{"formula": "trigonal Bi8W7S14", "sg": "P3", "xc": "r2SCAN+rVV10", "unit cell volume [Å³]": 722.1, "number of atoms in the cell": 29, "volume per atom [Å³]": 24.90}
{"formula": "orthorhombic IrSBr", "sg": "Pmmn", "xc": "optB86b-vdW", "unit cell volume (6 atoms) [Å³]": 132.9}
{"formula": "monoclinic ordered Ge0.75Sn0.25O2", "sg": "P2/m", "xc": "r²SCAN", "volume of the unit cell (12 atoms) [Å³]": 120.2}
{"formula": "L12 NbRu3", "sg": "Pm-3m", "xc": "GGA-PBE", "volume of the unit cell [Å³]": 58.98, "number of formula units Z": 1}
{"formula": "PdTa2S4Te2", "sg": "Cm", "xc": "PBE+D3(BJ)", "unit-cell volume (18 atoms) [Å³]": 376.6}
{"formula": "tetragonal Sr2ZrTiO6", "sg": "P4mm", "xc": "r²SCAN", "unit-cell volume [Å³]": 131.9, "number of formula units Z": 1}
{"formula": "tetragonal SrAu2O4", "sg": "I41/a", "xc": "MACE-MPA-0 (machine-learned potential)", "volume of the unit cell [Å³]": 410.3, "number of atoms in the cell": 28}
{"formula": "GaB5P6", "sg": "P31m", "xc": "GGA-PBEsol", "conventional cell volume [Å³]": 152.8, "number of formula units Z": 1}
{"formula": "orthorhombic Ag2S", "sg": "Cmcm", "xc": "r²SCAN", "volume of the unit cell (12 atoms) [Å³]": 244.6, "volume per atom [Å³]": 20.38}
{"formula": "tetragonal Ni2CoAl3", "sg": "P4/mmm", "xc": "SCAN+rVV10", "volume of the conventional unit cell [Å³]": 68.30, "number of atoms in the cell": 6}
{"formula": "orthorhombic ordered Hf0.75Ti0.25O2", "sg": "Amm2", "xc": "GGA-PBEsol", "conventional cell volume (24 atoms) [Å³]": 253.0}
{"formula": "Mg(BF4)2", "sg": "C2/c", "xc": "r2SCAN+rVV10", "cell volume V [Å³]": 513.5, "number of formula units Z": 4}
{"formula": "zinc-blende SiGe", "sg": "F-43m", "xc": "Tersoff (force field)", "volume of the unit cell (8 atoms) [Å³]": 170.2, "volume per atom [Å³]": 21.27}
{"formula": "tetragonal IrGaO4", "sg": "I41md", "xc": "GGA-PBEsol", "volume of the unit cell [Å³]": 246.5, "number of formula units Z": 4}
{"formula": "rhombohedral Ga3FeO6", "sg": "R3", "xc": "GGA-PBEsol", "unit cell volume (hexagonal axes, 30 atoms) [Å³]": 295.3}
{"formula": "monoclinic Zr2GaSe3S", "sg": "C2/m", "xc": "PET-OMat-S (machine-learned potential)", "conventional cell volume [Å³]": 731.5, "number of atoms in the cell": 28, "volume per atom [Å³]": 26.13}
{"formula": "tetragonal LaVP2", "sg": "P4/nmm", "xc": "r2SCAN+rVV10", "cell volume (Z = 2) [Å³]": 170.6, "volume per atom [Å³]": 21.32}
{"formula": "cubic Ir2CuAl", "sg": "Fm-3m", "xc": "PET-OMat-S (machine-learned potential)", "cell volume [Å³]": 215.9, "number of formula units Z": 4}
{"formula": "triclinic K2Sb2SSe3", "sg": "P1", "xc": "r²SCAN", "volume of the conventional unit cell [Å³]": 261.0, "number of formula units Z": 1}
{"formula": "tetragonal CaAl2", "sg": "I4/mmm", "xc": "PET-OMAD-S (machine-learned potential)", "unit cell volume (6 atoms) [Å³]": 130.7, "volume per atom [Å³]": 21.79}
{"formula": "tetragonal GdNi2B2", "sg": "I4/mmm", "xc": "r²SCAN", "cell volume V [Å³]": 121.1, "number of atoms in the cell": 10}
{"formula": "tetragonal SrPt3As", "sg": "P4mm", "xc": "r²SCAN", "volume of the conventional unit cell [Å³]": 96.75, "number of atoms in the cell": 5}
{"formula": "trigonal Pb2Ge3C", "sg": "P3m1", "xc": "r2SCAN+SOC", "volume of the unit cell [Å³]": 145.7, "number of formula units Z": 1}
{"formula": "cubic Sc3HfAs4", "sg": "Pm-3m", "xc": "r²SCAN", "unit cell volume [Å³]": 161.4, "number of atoms in the cell": 8}
{"formula": "orthorhombic Al2PNbO8", "sg": "Cmmm", "xc": "SevenNet-l3i5 (machine-learned potential)", "conventional cell volume (Z = 2) [Å³]": 226.2}
{"formula": "tetragonal Cu2ScN2I", "sg": "I-4m2", "xc": "GGA-PBEsol", "cell volume V [Å³]": 167.5, "number of atoms in the cell": 12, "volume per atom [Å³]": 13.96}
{"formula": "tetragonal BaCuSeF", "sg": "P4/nmm", "xc": "PET-MAD-S 1.6 (machine-learned potential)", "volume of the conventional unit cell [Å³]": 163.3, "number of formula units Z": 2}
{"formula": "monoclinic SbVO4", "sg": "P21/c", "xc": "r²SCAN", "remark": "not the ground state", "volume of the unit cell [Å³]": 132.2, "number of formula units Z": 2}
{"formula": "orthorhombic Ba2SbAsO7", "sg": "Imma", "xc": "GGA-PBEsol", "cell volume [Å³]": 607.8, "number of formula units Z": 4, "volume per atom [Å³]": 13.81}
{"formula": "Nb2O5", "sg": "Pmmn", "xc": "PET-OMAD-S+D3(BJ) (machine-learned potential)", "unit-cell volume [Å³]": 192.8, "number of atoms in the cell": 14}
{"formula": "α-Zr5Si4", "xc": "r²SCAN", "unit cell volume (Z = 4) [Å³]": 666.0}
{"formula": "Y6As5S", "sg": "C2/m", "xc": "r²SCAN", "cell volume V [Å³]": 578.9, "number of formula units Z": 2}